## KHBOF3 in P21, no. 4
r2SCAN+rVV10 results
formation enthalpy: -2.7 eV per atom

## Rb2HfOF4 in Pnma, no. 62
r2SCAN+rVV10 results
formation enthalpy: -3.6 eV per atom